- HgZnBiI (mercury zinc bismuth iodide) in #156: PET-OMat-S (machine-learned potential) cell volume 150.2 Å³, number of atoms in the cell 4
- SnGe5 in Imm2: HSEsol cell volume (Z = 2) 289.3 Å³, volume per atom 24.11 Å³
- Cd6S2SeTe3 in #8: PBEsol cell volume (24 atoms) 716.6 Å³
- Na3UF7 (sodium uranium fluoride) in #8: r2SCAN+U cell volume 334.2 Å³, number of atoms in the cell 22
- Ho-Ni-Ga compound HoNiGa4 in #63: r²SCAN cell volume (Z = 4) 398.2 Å³, volume per atom 16.59 Å³
- HgCd4Se2Te3 in #160: MACE-MPA-0+D3(BJ) (machine-learned potential) cell volume (hexagonal axes) 980.2 Å³, number of formula units Z 3, volume per atom 32.67 Å³
- YLa in P-6m2: r²SCAN cell volume (2 atoms) 71.28 Å³
- Pd-Cu compound Pd7Cu in #225: r²SCAN cell volume 465.3 Å³, number of formula units Z 4
- chalcopyrite copper aluminium ditelluride: PBEsol cell volume 430.5 Å³, number of formula units Z 4, volume per atom 26.91 Å³
- Co-Ni-Ag compound CoNi3Ag4 in #160: PET-OMat-S (machine-learned potential) cell volume (hexagonal axes, Z = 3) 344.1 Å³
- PaNpF9 (protactinium neptunium fluoride) in #89: r²SCAN cell volume (Z = 1) 133.8 Å³, volume per atom 12.16 Å³
- V3CN2 in Amm2: LDA cell volume (12 atoms) 109.3 Å³
- LaNiO3 (lanthanum nickel oxide) in #74: r²SCAN cell volume (Z = 4) 222.2 Å³
- Ti2VN3 (titanium vanadium nitride) in #62: r²SCAN cell volume (Z = 4) 224.6 Å³, volume per atom 9.360 Å³
- LaCd2 in Fd-3m: AM05 cell volume (Z = 8) 602.8 Å³
- Sc4Ag3Sn in P4/mmm: r²SCAN cell volume (8 atoms) 164.9 Å³